crystal & symmetry & case & functional & remark & result \\
\hline
HfSe0.333S2.667 & P21/m, No. 11 & randomly substituted solid solution & HSE06 & - & calculated SOC-corrected band gap 1.89 eV; calculated minimum direct band gap 1.97 eV; calculated Eg bowing factor 0.27 eV \\
orthorhombic Al3Cu3Zr2Sc & Amm2, No. 38 & (011)-oriented surface, outermost layer Al, subsurface Cu and Sc and, on the other side, outermost layer ZrCuAl, subsurface Al, Cu and Zr & r2SCAN & - & mean E_surf 2.00 J/m²; mean surface stress (fxx + fyy)/2 (tension positive) 1.1 N/m \\
Fe2P2O7 & C2/m & (010) surface, 4.0 Å film & PBEsol & - & highest spin moment of any atom 3.217 Bohr magnetons \\
Ag8Zn2Al & C2/m & - & r2SCAN & - & volume 16.4 A^3/atom \\
Rb2SeCl6 & Fm-3m & - & HSE06 & - & calculated minimum direct band gap 3.40 eV; calculated SOC-corrected band gap 3.11 eV \\
monoclinic ZrHf2Sr2O8 & C2/m, No. 12 & - & HSE06 & - & average distance between Hf and its 6 nearest neighbours 2.105 Å; average distance between Zr and its 6 nearest neighbours 2.101 Å \\
rhombohedral Co3Ti4 & R-3, No. 148 & - & r²SCAN+SOC & - & magnetic polarization J (spin only) 0.10 T \\
orthorhombic SnBa2Ge2 & Cmmm, No. 65 & - & r2SCAN & - & incompressibility 38 GPa \\
Lu0.75Bi0.25VO4 & I41/a, No. 88 & randomly substituted solid solution & r2SCAN & - & average first-neighbour Lu–O interatomic distance 2.33 Å; average first-neighbour Bi–O interatomic distance 2.42 Å \\
SeS2 & P1 & - & r²SCAN and r²SCAN+rVV10 & - & RI for light linearly polarised in the direction θ = 88° (from z), φ = 174° (from x) 2.053; RI for light linearly polarised in the direction θ = 88° (from z), φ = −96° (from x) 2.307; RI for light linearly polarised in the direction θ = 3° (from z), φ = 40° (from x) 2.448 \\
monoclinic ScTeSe4 & C2/m, No. 12 & - & r²SCAN+rVV10 & - & C44 30.9 GPa; C55 11.0 GPa; C66 4.3 GPa; C15 -1.8 GPa; C25 -1.6 GPa; C35 -10.3 GPa \\
triclinic MoSn2F8 & P-1, No. 2 & - & r²SCAN+U+rVV10 & - & C24 -2.1 GPa; C25 4.9 GPa; C26 -4.3 GPa; C34 -12.0 GPa; C35 3.4 GPa; C36 -7.2 GPa \\
HZO & Pc, No. 7 & La atom occupying a Hf lattice site adjacent to a Ti atom occupying a Hf lattice site, modeled as an ordered alloy & PBE0 & the host may rearrange around La_Hf–Ti_Hf(+1); the host may rearrange around La_Hf(+1) & pair binding energy for (La(Hf)-Ti(Hf))[+] formed from La(Hf)[+] + Ti(Hf)[0] (isolated defects minus complex) 0.35 eV \\
chalcopyrite zinc silicon phosphide & I-42d, No. 122 & temp. 600 K & r2SCAN & - & phonon thermal conductivity along the a axis 12 W m-1 K-1; lattice thermal conductivity κl in the b direction 12 W m-1 K-1; phonon thermal conductivity parallel to c 12 W m-1 K-1 \\
orthorhombic Mn2PO4Cl & Pna21, No. 33 & - & r²SCAN+U & - & electron effective mass for density of states calculations 0.46 m₀; effective density of states at the conduction band edge at 300 K 7.8e+18 cm^-3; CB1–CB2 separation within the CBM spin channel 0.63 eV; effective hole mass 22 m₀; valence-band density-of-states effective mass 14 m₀; effective density of states at the valence band edge at 300 K 1.3e+21 cm^-3 \\
In7Si & Pm & - & r2SCAN & - & volumetric mass density 6.57 g cm⁻³; atomization energy per atom 2.68 eV per atom; total DOS at the Fermi energy 0.34 per eV per atom \\